Computed values

1. AuAgMg6 (space group P-6m2, hexagonal): r²SCAN reflectance at 450 nm 72 %, reflectance at 550 nm 76 %, reflectance at 633 nm 83 %, reflectance at 650 nm 83 %
2. AuSi (space group C2/m, monoclinic): r²SCAN reflectance at 450 nm 50 %, reflectance at 550 nm 48 %, reflectance at 633 nm 45 %, reflectance at 650 nm 45 %